First-principles data

[r2SCAN] Ca2LuSbO6(01-12) surface (R-3, no. 148): adsorption energy of H on an anion = -0.56 eV